Simulation summary

1. β-WB [Cmcm]: PBEsol unit-cell volume 82.15 Å³, number of atoms in the cell 8
2. Sc2GeSiO7 [Cm]: rigid-ion Morse (force field) unit cell volume 266.9 Å³, number of formula units Z 2
3. NaMg4Pd5 [P4/mmm]: r2SCAN unit cell volume (Z = 1) 161.8 Å³, volume per atom 16.18 Å³
4. SiC3 [Cc]: LDA cell volume 115.2 Å³, number of atoms in the cell 16, volume per atom 7.202 Å³
5. AcThN2 [R-3m]: PBE unit cell volume (hexagonal axes) 228.2 Å³, number of formula units Z 3
6. ilmenite-type zinc metasilicate: rigid-ion Morse (force field) unit-cell volume (hexagonal axes) 272.1 Å³, number of formula units Z 6
7. half-Heusler TiNiSi: PBEsol volume of the conventional unit cell 167.9 Å³, number of atoms in the cell 12
8. VInBiF6 [P3]: MACE-MPA-0 (machine-learned potential) (remark: doubtful: it relaxed to a cell whose proportions differ from the given one's by over 8%) unit-cell volume 186.4 Å³, number of formula units Z 1, volume per atom 20.71 Å³